Simulation summary

| crystal | space group | case | theory | remark | result |
|---|---|---|---|---|---|
| orthorhombic CdSeTeZn | I212121, orthorhombic | pressure: 2 GPa | CHGNet 0.3.0+D3(BJ) (machine-learned potential) | doubtful: it relaxed to a cell whose proportions differ from the given one's by over 8% | lowest q = 0 optical phonon frequency ν_opt (minus sign if imaginary) 11.15 1/cm |
| orthorhombic AgNaRb2Se4Ti | C222, orthorhombic | - | PBEsol | - | polycrystalline transverse sound velocity 1.513 km/s; Debye temperature derived from elastic moduli 160.9 K |
| orthorhombic AgPS | Pnma, orthorhombic | chlorine substituting for sulfur | DD-RSH-CAM | - | E(1+/1−) - E_VBM 0.59 eV; E_CBM - E(1+/1−) 0.40 eV |
| cubic F6GaK2Li | Fm-3m, cubic | erbium substituting for lithium, in the growth regime where the defect forms most readily | r²SCAN with HSE06 band edges | - | formation energy for E_F in the middle of the band gap 0.39 eV |
| tetragonal Ag2Se2Sr | I4/mmm, tetragonal | - | HSE06 | - | computed E_g^dir 1.335 eV; median energy of optical transitions 5.220 eV |
| orthorhombic Ba2MoO5 | Pna21, orthorhombic | - | r2SCAN | - | peak electromechanical coupling k² of the shear thickness mode 9.7 %; maximum e_31,f of a clamped film 1.16 C/m2; largest piezoelectric energy harvesting (PEH) figure of merit 5.1 GPa |
| CoBO3 | P-1 | - | r²SCAN+U | - | m_e* 35.00 m_0 |
| AgTa0.25Nb0.75O3/YScO3 heterojunction, coherently strained to (001)-oriented SrTiO3 | - | - | a dielectric-dependent hybrid + SOC | - | VBO (AgTa0.25Nb0.75O3 − YScO3) 0.933 eV; computed energy gap of AgTa0.25Nb0.75O3 2.380 eV; computed energy gap of YScO3 6.835 eV |
| rhombohedral Ga2Mg3Rh2 | R-3m, rhombohedral | - | r2SCAN | - | ε_2^inter(0.5 eV) 64; ε_2^inter(0.75 eV) 28; ε_2^inter(1 eV) 18; ε_2^inter(1.25 eV) 14; ε_2^inter(1.5 eV) 11; ε_2^inter(2 eV) 14 |
| LiH2SeI | Pmma | - | r²SCAN+rVV10 | - | average Bader volume per Li atom 4.1 Å³; average Bader volume per H atom 7.3 Å³; average Bader volume per Se atom 34.1 Å³; average Bader volume per I atom 50.7 Å³ |
| CaBeP2 | Pnma | - | r2SCAN | - | enthalpy of formation -0.85 eV/atom |
| monoclinic As4FeRh | P2/m, monoclinic | - | r2SCAN | - | enthalpy of formation -0.33 eV/atom |
| orthorhombic Co3Er2Ga9 | Cmcm, orthorhombic | - | r2SCAN | - | average Bader charge of Er 1.50 e; average Bader charge of Co -0.56 e; average Bader charge of Ga -0.15 e |
| rhombohedral B2CaIrO6 | R-3, rhombohedral | - | r2SCAN | - | phonon free energy F_ph(50 K) 98 meV per atom; phonon free energy F_ph(100 K) 97 meV per atom; phonon free energy F_ph(200 K) 90 meV per atom; phonon free energy F_ph(298 K) 78 meV per atom; phonon free energy F_ph(600 K) 10 meV per atom; phonon free energy F_ph(1000 K) -131 meV per atom |
| perovskite BaZrS3 | Pnma | - | AMSET without the carriers' screening of phonons (r²SCAN's bands fitted to HSE06's, with spin-orbit coupling) | - | Fröhlich scattering fraction for electrons in the impurity-free crystal at 600 K 99 %; best-to-worst-axis S²σ ratio at 600 K from AMSET, at the electron concentration that maximizes the best-axis S²σ 1.1; maximum n-type power factor along the best axis at 600 K (AMSET) 17.7 μW/(cm K²); n-type electrical conductivity from AMSET at a carrier density of 10¹⁹ cm⁻³ and T = 600 K 23 S/cm; electron drift mobility μ computed using AMSET at a carrier density of 10¹⁹ cm⁻³ and 600 K 14 cm²/Vs |
| monoclinic Cu7Pt5 | Cm, monoclinic | biaxially strained by -3% in the (001) plane | r2SCAN | - | a 10.95 Å; lattice parameter b 3.647 Å; c-axis lattice parameter 8.619 Å; ρ 15.14 g cm⁻³; mean NN distance 2.539 Å; shortest center-to-vertex distance in the Pt coordination polyhedron 2.519 Å |
| triclinic F40LiNi7TiY7 | P1, triclinic | - | HSE06 | - | enthalpy of formation -3.47 eV/atom |
| HfO2(111) (Fm-3m) on ZnO(0001)A (P63mc), lattice match 2 | - | - | r²SCAN+rVV10 | - | ideal work of separation (W_sep) 2.06 J/m^2; smallest cross-interface atomic separation 1.94 Å; interface dipole potential -0.675 eV |
| tetragonal InLaNSc2 | P4/mmm, tetragonal | - | HISS | - | density of states within about 0.4 eV of the Fermi energy 0.499 states/eV per atom; ω_max(Γ) of the simulation cell 446.8 1/cm |
| orthorhombic CGeSi2 | Pmn21, orthorhombic | under uniaxial strain of +1.2% in the [010] direction | BEEF-vdW | - | volume per atom 15.1 A^3/atom |
| hexagonal tungsten monocarbide | P-6m2, hexagonal | gap: HSE06, wavelength: 365, period: 100, width: 30, height: 150 | an index that was given by hand | with an index that was given by hand | wire-grid transmission for the passed polarisation at 365 nm 58 %; n_film(365 nm) 4.00; thin-film extinction coefficient (k) at λ = 365 nm 2.49 |
| orthorhombic HgS3Te2Zn4 | Imm2, orthorhombic | - | r2SCAN | - | lowest q = 0 optical phonon frequency ν_opt (minus sign if imaginary) 20.09 1/cm |
| Ba2Al2Ge3 | C2/m | - | r2SCAN | - | bulk modulus 46 GPa |
| tetragonal BiNSr4Te | I4mm, tetragonal | at 600 kelvin | r²SCAN+rVV10 | - | lattice thermal conductivity κ_L 0.96 W/m·K; isotope-pure lattice thermal conductivity (LTC) 0.96 W/m·K; lattice thermal conductivity at a grain size of 100 nm 0.80 W/m·K; lattice thermal diffusivity (D_lat) 0.74 mm²/s; volumetric heat capacity at constant volume 1.30 MJ/(m³ K); heat-capacity-weighted anharmonic linewidth-to-frequency ratio in percent 5.8 |
| orthorhombic AlCu5 | Cmmm, orthorhombic | - | r2SCAN | without LO-TO splitting | highest Γ-point phonon frequency 303 1/cm |
| tetragonal Ca2CuSn | P4/mmm, tetragonal | - | r2SCAN | - | width of the hyperbolic frequency range 0.29 eV; absorptive part ε_2 of the interband dielectric function averaged from 800 to 2500 nm 22 |
| vacancy-ordered double perovskite cesium hexabromotellurate(IV) | - | - | r²SCAN and r²SCAN+rVV10 | - | optical dielectric constant 3.96; ionic dielectric constant 3.23; refractive index (RI) 1.99; optical anisotropy Δn 0.000; reflectance R (hν < E_g) 0.110; electronic polarizability α_e 38.1 Å³ per formula unit |
| orthorhombic In3TaTe4 | Pnma, orthorhombic | - | r²SCAN+rVV10 | - | net magnetic moment μ 0.00 Bohr magnetons per atom |
| tetragonal Ca5Zn3 | I4/mcm, tetragonal | Ca 2p XPS peak, reference: calcium, in space group 225 | r2SCAN | - | binding energy relative to the Fermi level 345.77 eV; XPS chemical shift -0.43 eV; initial-state shift -0.51 eV; BE shift due to core-hole screening 0.07 eV |
| orthorhombic Pt3Si4Zr2 | Cmce, orthorhombic | - | r2SCAN | - | color coordinate L* 76; CIELAB red-green coordinate a* 0.00; CIELAB b* 3; metric chroma C*_ab 3 |
| Pr2O2Te | I4/mmm | (101) surface, ending in Pr over O, from the bulk band edges | HSE06 | 4f levels left out | surface electron affinity (EA) 0.75 eV |
| Mg2CrIr5B2 | P4/mbm | - | r2SCAN | - | Cr-projected spin moment magnitude from a calculation with spin-orbit coupling 2.46 Bohr magnetons |